Calculated properties

When hexagonal Sc$_{3}$AuGa$_{5}$(0001) surface (P$\bar{6}$2m, No. 189) (outermost layer Sc$_{3}$Au, subsurface 5 Ga and, on the other side, outermost layer 5 Ga, subsurface Sc$_{3}$Au) is calculated with DFT-r2SCAN, the mean surface energy γ is 1.65 J m⁻² and the average isotropic surface stress (positive = tensile) is 2.0 N/m.

We ran r2SCAN+rVV10 on monoclinic Sn$_{3}$TeSe$_{6}$ (P2$_{1}$/m, No. 11) and found that its G is 12.6 GPa, its E-modulus is 33.0 GPa, its Poisson's ratio ν is 0.30, its crystallographic density D$_{x}$ is 5.69 g cm⁻³, its inverse volume compressibility is 26.4 GPa and its universal elastic anisotropy index is 2.0.

We ran r2SCAN+rVV10 on hexagonal CoSn (0001)/rhombohedral Al$_{2}$O$_{3}$ (01$\bar{1}$2) (remark: this method failed a lab check: work of separation) and found that its work of interfacial separation is 1.39 J m⁻².

We ran r2SCAN+rVV10 on triclinic K$_{4}$NiSb$_{2}$S$_{8}$ (P$\bar{1}$, No. 2) and found that its m$_{e}$* is 1.41 m0.

We ran DFT-r2SCAN on monoclinic silver diphosphide(10$\bar{1}$) surface (P2$_{1}$/c, No. 14) (outermost layer P, subsurface P and Ag, from the bulk band edges) and found that its surface ionisation energy is 5.26 eV.

When tetragonal MoFeNiPt (I$\bar{4}$m2, No. 119) is calculated with DFT-r2SCAN, the Mo-4d N(E$_{F}$) per eV per Mo atom is 1.17, the Fe-3d N(E$_{F}$) per eV per Fe atom is 0.55, the Ni-3d N(E$_{F}$) per eV per Ni atom is 0.62 and the Pt-5d N(E$_{F}$) per eV per Pt atom is 0.30.

When melt-quenched amorphous Al$_{0.4286}$N$_{0.1429}$O$_{0.4286}$ is calculated with DFT-HSE06 (remark: a learned potential made the glass), the calculated band gap with tail states included is 4.57 eV.

We ran PET-MAD-S 1.6 (machine-learned potential) on tetragonal LaScGa$_{2}$ (P4/mmm, No. 123) (+1% uniaxial strain along [001], other dimensions held) and found that its lowest optical phonon frequency at Γ (imaginary shown as negative) is 74.09 1/cm.

We ran DFT-r2SCAN on Bi4V2O11 (P1) and found that its ratio of bulk modulus to shear modulus is 1.76, its v$_{l}$ is 2.82 km s⁻¹, its shear-wave speed c$_{s}$ is 1.60 km s⁻¹, its average sound velocity is 1.78 km s⁻¹, its Debye temperature T$_{D}$ is 204 K and its κ$_{min}$ is 0.50 W/m·K.

When RbNaReBr6 (P-31c) is calculated with r2SCAN+rVV10, the ΔE$_{hull}$ is 70 meV/atom, the cohesive energy E$_{c}$ is 3.15 eV per atom, the crystallographic density D$_{x}$ is 4.11 g cm⁻³ and the DFT+SOC formation energy is -1.050 eV per atom.

When monoclinic K$_{3}$MnSc$_{2}$S$_{6}$ (C2/m, No. 12) is calculated with DFT-r2SCAN, the calculated minimum vertical gap between the valence and conduction bands is 0.70 eV.

When orthorhombic PbBi$_{3}$O$_{7}$ (C222$_{1}$, No. 20) is calculated with DFT-r2SCAN, the E$_{form}$ is -1.14 eV per atom.

When triclinic C$_{6}$H$_{11}$N$_{15}$O$_{6}$ (P$\bar{1}$, No. 2) is calculated with r2SCAN+rVV10, the N 2p electron count per atom (filled states) is 3.3 and the centre of gravity of the occupied N 2p states with respect to the top of the valence band is -5.42 eV.

We ran DFT-HSE06 on monoclinic Cu$_{2}$TiSe$_{3}$ (C2/m, No. 12) and found that its calculated minimum vertical gap between the valence and conduction bands is 0.97 eV.

We ran PBEsol+D3 on cubic Ba$_{2}$AgAs (Fm$\bar{3}$m, No. 225) and found that its volume per atom is 30.1 Å³/atom.

We ran DFT-r2SCAN on Sr3ZrTi2O9 (P-3m1) (remark: has imaginary modes) and found that its most negative vibrational frequency of the lattice is -120 1/cm and its highest phonon frequency ω$_{max}$ is 857 1/cm.

We ran DFT-r2SCAN on orthorhombic ErRuSi (Pnma, No. 62) and found that its elastic stiffness constant C$_{44}$ is 71.1 GPa, its elastic stiffness constant C$_{55}$ is 50.7 GPa and its elastic stiffness constant C$_{66}$ is 86.2 GPa.

When orthorhombic TaRhPt (Imm2, No. 44) is calculated with DFT-r2SCAN, the interband part of Im ε(ω) at a photon energy of 3 eV is 28 and the interband part of Im ε(ω) at a photon energy of 5 eV is 12.

When tetragonal BaPr$_{2}$PdO$_{5}$ (P4/mbm, No. 127) is calculated with DFT-r2SCAN, the highest phonon frequency ω$_{max}$ is 683 1/cm, the average phonon frequency is 268 1/cm, the Θ$_{D}$ from the first moment of the phonon DOS is 514 K, the width of the widest forbidden frequency range between phonon bands is 120 1/cm, the zero-point energy is 49.8 meV/atom and the specific heat at constant volume at 298 K is 0.313 J/g·K.

When monoclinic Ca$_{2}$Cu$_{3}$Ge$_{2}$ (C2/m, No. 12) is calculated with DFT-r2SCAN, the resistivity × MFP, worst axis is 39.5 ×10⁻¹⁶ Ω m².

We ran DFT-r2SCAN on monoclinic Pd$_{5}$Pt$_{5}$Al$_{2}$ (C2/m, No. 12) and found that its G is 64.7 GPa, its E-modulus is 176 GPa, its Poisson's ratio ν is 0.36, its crystallographic density D$_{x}$ is 14.6 g cm⁻³, its inverse volume compressibility is 213 GPa and its universal elastic anisotropy index is 0.88.

When orthorhombic potassium aluminate (Pbca, No. 61) (+1.6% biaxial strain in the (001) plane, other dimensions held) is calculated with DFT-HSE06, the m$_{e}$* is 0.43 m0.

We ran DFT-r2SCAN on V$_{O}$ in melt-quenched amorphous Al$_{0.25}$Hf$_{0.125}$O$_{0.625}$ (mean over sites) (remark: the same calculation in HSE06 failed its lab check; a learned potential made the glass) and found that its (2+/+) thermodynamic transition level above the valence band edge is 3.47 eV, its (+/0) thermodynamic transition level above the valence band edge is 3.39 eV, its acceptor ionization energy (0/-) is 4.33 eV, its (-/2-) thermodynamic transition level above the valence band edge is 4.43 eV, its (2+/0) thermodynamic transition level above the valence band edge is 3.43 eV and its (0/2-) thermodynamic transition level above the valence band edge is 4.38 eV.

We ran r2SCAN+rVV10 with HSE06 band edges on Mg$_{Na}$ in tetragonal RbNaS (P4/nmm, No. 129) (in the growth that favours it most) (remark: further charges may be stable) and found that its formation energy with the Fermi level at midgap is -0.73 eV.